Formula & Symmetry & Theory & Cp(300 K) from r2SCAN [J/(mol K)] \\
\hline
calcium zinc aluminum oxide (Ca3ZnAl4O10) & Pca2_1 & r²SCAN, quasi-harmonic to first order, at constant pressure, with the electrons' part, if any & 326 \\
Co2FeSi & Fm-3m & r²SCAN, quasi-harmonic to first order, at constant pressure, with the electrons' part, if any & 89.2 \\
lithium hafnium nitride (LiHf2N3) & Immm & r²SCAN, quasi-harmonic to first order, at constant pressure, with the electrons' part, if any & 117.0 \\
Li2BeMo2Si3N8 & P6_3/mmc & r²SCAN+rVV10, quasi-harmonic to first order, at constant pressure, with the electrons' part, if any & 240 \\